Calculated properties

tetragonal ZrOSe [P4/nmm]
functional: r2SCAN
formation energy: -2.60 eV per atom

rhombohedral BaO [R3m]
functional: r2SCAN
formation energy: -2.71 eV per atom
observed: BaO (NaCl type, Fm-3m): formation enthalpy -553.5 kJ/mol (298 K)

orthorhombic AuSn [Pnma]
functional: PBE
remark: doubtful: it includes the strain energy of another functional's geometry
formation energy: -0.09 eV per atom
observed: AuSn (NiAs type, P63/mmc): formation enthalpy -30.1 kJ/mol (298 K)

trigonal LiInMo₃O₈ [P3m1]
functional: r2SCAN+U
formation energy: -1.99 eV per atom

orthorhombic RbPbBi [Imm2]
functional: r2SCAN+rVV10
formation energy: -0.38 eV per atom

trigonal CaCu₂S₂ [P-3m1]
functional: HSE06
formation energy: -1.10 eV per atom

hexagonal ScCo₂C₂ [P6₃/mmc]
functional: r2SCAN
formation energy: -0.23 eV per atom

hexagonal LaI [P6₃/mmc]
functional: r2SCAN+rVV10
formation energy: -1.17 eV per atom